Computed values

FeSbO2Br [P21] | HSE06 | sizes of the largest moments within atomic spheres (Fe): 3.44 μB